Task: estimate the LDA result for SnSi5C6 (P3m1).
Answer: unit cell volume 132.3 Å³, number of atoms in the cell 12 and volume per atom 11.02 Å³

Q: What does r2SCAN+rVV10 give for InGaSe3 (No. 160)?
A: The unit cell volume (hexagonal axes) is 382.5 Å³ and the number of formula units Z is 3.

Task: estimate the r2SCAN result for NaSrSb (No. 62).
Answer: volume of the conventional unit cell (Z = 4) 384.6 Å³

Q: What does r2SCAN give for KNaLa4Ge2Te3 (P3m1)?
A: The unit-cell volume (Z = 1) is 376.8 Å³.

Task: estimate the r2SCAN+rVV10 result for MoSbO4 (No. 33).
Answer: unit cell volume 312.7 Å³, number of atoms in the cell 24 and volume per atom 13.03 Å³

Task: estimate the r2SCAN+SOC result for NbW2Ir3 (P4/mmm).
Answer: cell volume V (Z = 1) 91.22 Å³

Q: What does PBE give for SiGe (No. 9)?
A: The unit cell volume is 707.0 Å³ and the number of formula units Z is 16.

Task: estimate the r2SCAN+rVV10 result for ScOI (No. 12).
Answer: unit-cell volume 534.7 Å³ and number of atoms in the cell 24

Task: estimate the PBE+D3(BJ) result for H2CdO2 (No. 156).
Answer: unit cell volume (5 atoms) 53.14 Å³

Q: What does r2SCAN give for InAl3P3As (Pm)?
A: The volume of the unit cell is 178.5 Å³, the number of atoms in the cell is 8 and the volume per atom is 22.31 Å³.

Q: What does PET-OMat-S (machine-learned potential) give for ZrNbRu2 (No. 123)?
A: The volume of the conventional unit cell (Z = 1) is 66.98 Å³.

Q: What does r2SCAN give for Sc2UO6 (No. 162)?
A: The unit-cell volume is 112.4 Å³ and the number of formula units Z is 1.

Q: What does r2SCAN give for KZrS2 (No. 166)?
A: The unit cell volume (hexagonal axes) is 270.0 Å³, the number of formula units Z is 3 and the volume per atom is 22.50 Å³.

Q: What does PBEsol give for ZrWO4 (No. 141)?
A: The volume of the conventional unit cell (24 atoms) is 246.3 Å³.

Q: What does MACE-MPA-0 (machine-learned potential) give for MgCdZn2S4 (No. 8)?
A: The conventional cell volume is 356.9 Å³ and the number of formula units Z is 2.

Task: estimate the HISS result for Ta6O (No. 12).
Answer: cell volume (28 atoms) 456.3 Å³ and volume per atom 16.30 Å³

Task: estimate the r2SCAN result for HfCoGa2 (No. 107).
Answer: unit cell volume 1188 Å³ and number of atoms in the cell 80

Task: estimate the MS2 result for diamond cubic Si (Fd-3m).
Answer: volume of the conventional unit cell (8 atoms) 160.7 Å³

Task: estimate the r2SCAN result for Sc3RhAl3Si2 (No. 189).
Answer: unit cell volume 152.6 Å³, number of atoms in the cell 9 and volume per atom 16.96 Å³

Q: What does HSE06 give for RaMgSbH (No. 156)?
A: The unit-cell volume is 108.3 Å³ and the number of atoms in the cell is 4.

Q: What does r2SCAN give for CuPSe (Pnma)?
A: The unit cell volume is 232.1 Å³ and the number of atoms in the cell is 12.

Q: What does rev-vdW-DF2 give for Nb3TeCl7 (P3m1)?
A: The conventional cell volume is 267.4 Å³ and the number of atoms in the cell is 11.

Task: estimate the r2SCAN+rVV10 result for LuCuOSe (No. 129).
Answer: unit-cell volume 124.2 Å³ and number of formula units Z 2

Q: What does PET-OMAD-S (machine-learned potential) give for Zr2InZn6 (No. 191)?
A: The unit cell volume is 151.3 Å³ and the number of formula units Z is 1.

Q: What does LDA give for CaZn2O3 (No. 71)?
A: The unit cell volume (Z = 2) is 132.3 Å³.

Q: What does PBE give for Ti3InN4 (No. 221)?
A: The volume of the conventional unit cell is 84.61 Å³ and the number of formula units Z is 1.

Task: estimate the PBE result for CeCoGa (P-62m).
Answer: cell volume V 160.9 Å³ and number of formula units Z 3

Q: What does PBEsol give for HfGeSi (No. 22)?
A: The cell volume is 394.9 Å³ and the number of formula units Z is 8.

Q: What does r2SCAN give for LuRhO3 (No. 148)?
A: The conventional cell volume (hexagonal axes, Z = 6) is 361.5 Å³.

Task: estimate the r2SCAN result for KRhP (No. 129).
Answer: unit-cell volume (Z = 2) 163.2 Å³

Q: What does revTPSS give for c-Zr3N4 (No. 220)?
A: The unit cell volume (28 atoms) is 307.2 Å³.

Q: What does r2SCAN give for CuNiSbS3 (P212121)?
A: The unit-cell volume (Z = 4) is 450.0 Å³ and the volume per atom is 18.75 Å³.